DFT results

According to GGA-PBEsol, Sc$_{3}$Ta$_{2}$ (P3m1, no. 156) has a volume of the conventional unit cell of 203.9 Å³, a number of formula units Z of 2 and a volume per atom of 20.39 Å³.

According to r2SCAN meta-GGA, DyPd2Ga (Pnma) has a unit cell volume of 289.0 Å³, a number of formula units Z of 4 and a volume per atom of 18.06 Å³.

At the r2SCAN meta-GGA level, CeNiAl$_{4}$ (Cmcm, no. 63) shows a volume of the conventional unit cell (Z = 4) of 424.1 Å³.

According to r2SCAN meta-GGA, SrTi$_{7}$Co$_{16}$Ge$_{8}$ (Fm$\bar{3}$m, no. 225) has a cell volume (128 atoms) of 1618 Å³.

According to PET-OMAD-S (machine-learned potential), thortveitite-type Sc$_{2}$Ge$_{2}$O$_{7}$ has a unit-cell volume (Z = 2) of 273.3 Å³ and a volume per atom of 12.42 Å³.

According to GGA-PBEsol, CuAl$_{5}$ (C2/m, no. 12) has a unit cell volume (12 atoms) of 182.9 Å³ and a volume per atom of 15.24 Å³.

According to r2SCAN meta-GGA, LiThON (P3m1) has a unit cell volume of 62.72 Å³, a number of atoms in the cell of 4 and a volume per atom of 15.68 Å³.

At the r2SCAN+U level, Li2CrVO4 (R-3m) shows a cell volume (hexagonal axes, 24 atoms) of 211.9 Å³.

According to GFN1-xTB (tight binding), wurtzite InAs (P6$_{3}$mc, no. 186) has a unit-cell volume of 112.4 Å³, a number of atoms in the cell of 4 and a volume per atom of 28.11 Å³.

According to HSE06 hybrid DFT, NbZr$_{5}$C$_{6}$ (P$\bar{3}$m1, no. 164) has a volume of the conventional unit cell (Z = 1) of 150.6 Å³ and a volume per atom of 12.55 Å³.

According to GGA-PBE, cuprostibite (Cu$_{2}$Sb) has a cell volume (6 atoms) of 99.90 Å³.

According to r2SCAN meta-GGA, Mg$_{3}$In$_{2}$Bi (P4/mmm, no. 123) has a volume of the conventional unit cell (6 atoms) of 144.8 Å³.